Task: estimate the MACE-MPA-0 (machine-learned potential) result for GdCuS2 in P2_1/c.
Answer: unit cell volume (Z = 4) 307.2 Å³ and volume per atom 19.20 Å³

Q: What does GGA-PBEsol give for chalcopyrite CuInS2 in I-42d?
A: The conventional cell volume (Z = 4) is 332.5 Å³.

Task: estimate the GGA-PBEsol result for CdGaSiN3 in Cc.
Answer: cell volume V 280.3 Å³ and number of atoms in the cell 24

Q: What does HSE give for LiBiH6 in P312?
A: The unit cell volume is 86.18 Å³, the number of formula units Z is 1 and the volume per atom is 10.77 Å³.

Q: What does GGA-PBE give for KOs2O6 in Fd-3m?
A: The volume of the conventional unit cell (72 atoms) is 1057 Å³.

Q: What does r²SCAN give for La2Pt2InH2 in P4/mbm?
A: The volume of the unit cell (14 atoms) is 262.9 Å³.

Task: estimate the BLYP result for CsGeB3O7 in Pna2_1.
Answer: volume of the conventional unit cell (48 atoms) 742.1 Å³

Task: estimate the GGA-PBE result for TaCo6Ge6 in P6/mmm.
Answer: unit-cell volume 169.2 Å³ and number of formula units Z 1

Task: estimate the PET-MAD-S 1.6 (machine-learned potential) result for Ag in Fm-3m.
Answer: cell volume V 69.85 Å³ and number of atoms in the cell 4

Task: estimate the GGA-PBEsol result for GaIn3N3As in P3m1.
Answer: cell volume (8 atoms) 135.6 Å³

Task: estimate the r²SCAN result for Sr2NiFeO6 in P4/mmm.
Answer: unit cell volume (Z = 1) 109.8 Å³

Q: What does r²SCAN+rVV10 give for HgInSbTe in R3m?
A: The unit-cell volume (hexagonal axes) is 423.5 Å³ and the number of formula units Z is 3.

Q: What does MACE-MPA-0+D3(BJ) (machine-learned potential) give for CaAl2TiO6 in R32?
A: The unit cell volume (hexagonal axes) is 289.8 Å³ and the number of formula units Z is 3.

Task: estimate the PET-OMAD-S (machine-learned potential) result for Sr3Y2Pt4 in C2/m.
Answer: unit cell volume (Z = 2) 475.3 Å³ and volume per atom 26.41 Å³

Task: estimate the PET-MAD-S 1.6 (machine-learned potential) result for Li2ClI in R-3m.
Answer: cell volume (hexagonal axes) 260.5 Å³ and number of formula units Z 3

Q: What does GGA-PBEsol give for Ti3WCo2Ge3 in Amm2?
A: The cell volume V (18 atoms) is 251.9 Å³.